{"formula": "AuCa2Zn3", "sg": "Fmmm, orthorhombic", "xc": "r²SCAN", "Re ε_r at 633 nm wavelength": -14, "imaginary part of the relative permittivity at 633 nm": 8.3}
{"formula": "Er2Mg2Ru", "sg": "I4/mmm", "xc": "r²SCAN", "formation energy [eV/atom]": -0.32}
{"formula": "Al4Fe5", "sg": "I4/mmm, tetragonal", "xc": "r²SCAN", "maximum on-site magnetic moment [μB]": 2.82, "μ_0M [T]": 1.25, "magnitude of the spin polarization at the Fermi level [%]": 40, "energy of the lowest non-ferromagnetic order relative to the ferromagnetic state [meV per magnetic atom]": 119}
{"formula": "AuCsRbSb", "sg": "P21/m, monoclinic", "case": "at 300 K", "xc": "r2SCAN+rVV10", "median mean free path (MFP) of heat-conducting phonons [nm]": 9.7, "v_median of heat-carrying phonons [km s⁻¹]": 1.2, "median lifetime of the phonons responsible for heat conduction [ps]": 7.5}
{"formula": "CaIr2Si2", "sg": "P4/nmm, tetragonal", "xc": "r²SCAN", "Re ε_r at 633 nm wavelength": -3.6, "imaginary part of the relative permittivity at 633 nm": 15}
{"formula": "As2In3P", "sg": "P-3m1, trigonal", "case": "neutral As self-interstitial (As_i), 24-atom cell, from the pure elements", "xc": "GGA-PBEsol", "remark": "doubtful: a label or description may not fit the structure that was computed", "energy of formation [eV]": 1.26}
{"formula": "CdSe5Zn4", "sg": "I-4m2, tetragonal", "case": "Se on the Zn site (SeZn), site 4e at 0 0 0.2", "xc": "r2SCAN with HSE06 band edges", "remark": "further charges may be stable", "trap level E_t − E_v (2+/+) [eV]": 0.20, "trap depth E_c − E_t (2+/+) [eV]": 1.91, "trap level E_t − E_v (+/0) [eV]": 0.61, "donor ionization energy (+/0) [eV]": 1.50, "trap level E_t − E_v (0/2-) [eV]": 1.82, "trap depth E_c − E_t (0/2-) [eV]": 0.30}
{"formula": "R-3m PdCoO2(0001) on P63mc AlN(11-20)", "xc": "r2SCAN+rVV10", "d_min (film–substrate) [angstrom]": 2.08, "interfacial dipole shift [eV]": -0.247}